formula & symmetry & functional & result \\
\hline
Ba2GaSe & Cmcm & DFT (PBEsol) & unit cell volume (Z = 4) 572.3 Å³ \\
NbPtZn & P$\bar{6}$m2 & vdW-DF3-opt1 & unit cell volume (Z = 1) 45.59 Å³ \\